DFT results

Calculations on FeO$_6$Sb$_2$Sr [R3, rhombohedral] with PBEsol+SOC yield a net moment of 0.40 μB per atom.